r²SCAN gives beta-silver orthovanadate a total magnetic moment of 0.00 μB per formula unit.